How well do first-principles methods describe alpha-Na2UO4?

### Formation energy
| source | value | notes |
|---|---|---|
| r²SCAN+D3(BJ) | -2.836 eV/atom | calculated |
| r2SCAN | -2.816 eV/atom | calculated |
| HSE06 | -2.761 eV/atom | calculated |
| r²SCANh | -2.859 eV/atom | calculated |
| MACE-MPA-0 (machine-learned potential) | -2.777 eV/atom | calculated |
| PBEsol | -2.62 eV/atom | calculated |
| r²SCAN+rVV10 | -2.832 eV/atom | calculated |
| expt. | -1897.3 kJ/mol, or -2.8091 eV/atom | formation enthalpy, α, 298.15 K, solution calorimetry |
| expt. | -1897.7 kJ/mol, or -2.8098 eV/atom | formation enthalpy, α, 298 K, recommended average of five determinations, solution calorimetry |
| expt. | -452.5 kcal/mol, or -2.803 eV/atom | formation enthalpy, α, 298 K |